Ni3Pd (No. 194) by r²SCAN -> conventional cell volume (8 atoms) 94.16 Å³
Nb3BC (No. 26) by PBEsol -> conventional cell volume 119.8 Å³, number of formula units Z 2
KPdO6Br (No. 149) by BEEF-vdW -> conventional cell volume (9 atoms) 138.1 Å³, volume per atom 15.35 Å³
zinc tin phosphide (No. 26) by r²SCAN -> conventional cell volume (8 atoms) 180.7 Å³, volume per atom 22.59 Å³
NbMoS2Se2 (No. 156) by GFN1-xTB (tight binding) -> conventional cell volume (6 atoms) 107.5 Å³
CuAlSn2O6 (R3) by rigid-ion Morse (force field) -> conventional cell volume (hexagonal axes) 310.6 Å³, number of atoms in the cell 30
lanthanum dioxymonocyanamide (No. 164) by r²SCAN -> conventional cell volume (Z = 1) 116.4 Å³
Ti2PtNiSi2 (No. 11) by MACE-MPA-0 (machine-learned potential) -> conventional cell volume (Z = 2) 170.0 Å³
Rh2PdZn3 (No. 123) by optB86b-vdW -> conventional cell volume (6 atoms) 81.88 Å³
MnAl2(PO4)2(OH)2·8H2O (No. 2) by r2SCAN+U -> conventional cell volume (Z = 1) 336.6 Å³
TiV2C2 (No. 71) by r2SCAN+SOC -> conventional cell volume (Z = 2) 110.5 Å³
rock-salt tin monoselenide (No. 225) by LDA -> conventional cell volume (8 atoms) 205.4 Å³
SrPbAsI (Pmm2) by rVV10 -> conventional cell volume (4 atoms) 185.8 Å³, volume per atom 46.46 Å³
CaMgS2O8 (P-3m1) by r²SCAN -> conventional cell volume (12 atoms) 147.2 Å³, volume per atom 12.27 Å³
Y2LaInO (P4/mmm) by LDA -> conventional cell volume (Z = 1) 109.4 Å³
Al2SiTe (No. 122) by HSEsol -> conventional cell volume (16 atoms) 414.4 Å³
Ge2Si3 (C2/c) by PBEsol -> conventional cell volume 420.3 Å³, number of atoms in the cell 20
Sc3C (R-3c) by SevenNet-0 (machine-learned potential) -> conventional cell volume (hexagonal axes, 24 atoms) 475.0 Å³, volume per atom 19.79 Å³
LiI7O18 (P3) by r2SCAN+rVV10 -> conventional cell volume 394.4 Å³, number of atoms in the cell 26
FeB4 (Pnnm) by PBE -> conventional cell volume 72.07 Å³, number of atoms in the cell 10, volume per atom 7.207 Å³
C14 YOs2 (P63/mmc) by r²SCAN -> conventional cell volume 214.4 Å³, number of formula units Z 4
CsPb2I5 (No. 140) by PET-OMat-S (machine-learned potential) -> conventional cell volume (Z = 4) 1424 Å³, volume per atom 44.50 Å³
LuNi (Cmcm) by r²SCAN -> conventional cell volume (Z = 4) 147.3 Å³
ScPdIn2 (No. 123) by vdW-DF3-opt1 -> conventional cell volume (4 atoms) 77.76 Å³, volume per atom 19.44 Å³